With DFT-PBEsol, we obtain for strontium yttrium oxide (space group Fd-3m) a volume of the unit cell of 915.1 Å³ and a number of formula units Z of 8.